Calculated properties

niobium nitride (100) (Fm-3m) on top of cobalt disilicide (111) (Fm-3m)
functional: r2SCAN+rVV10
work of separation: 2.52 J/m²
shortest distance across: 1.85 Å
contact potential: -2.27 eV

Ba4P4Si in P-43n
functional: r2SCAN+rVV10
calculated least direct gap: 1.31 eV

LiNSeTh in R-3m
functional: r²SCAN
hole mass (in the ab plane): 0.71 m_e

terbium disulfide in P2_1/c
functional: r²SCAN
electron density of states mass: 0.39 m_e
effective density of conduction states at 300 K: 6e+18 per cm³
distance to the next conduction band: 1.27 eV
hole mass: 0.39 m_e
hole density of states mass: 2.0 m_e
effective density of valence states at 300 K: 6.9e+19 per cm³

CuLa4Mn3O12 in P-1
functional: r2SCAN+U
remark: metallic, and in good metals electrons carry most of the heat
bulk over shear modulus: 2.58
longitudinal sound speed: 6.06 km/s
transverse sound speed: 3.06 km/s
mean sound speed: 3.43 km/s
Debye temperature: 448 K
minimum lattice thermal conductivity: 1.3 W/(m K)

AgIn4I5 in R-3m
functional: r²SCAN
volume: 39.0 Å³/atom

InAlO in P21/m
functional: r²SCAN
volume: 16.4 Å³/atom

TlSe-type In0.5Ga0.5Se
functional: r2SCAN+rVV10
electrons per atom (filled shells, Se 4p): 4.4
band centre from the Fermi level (filled shells, Se 4p): -3.31 eV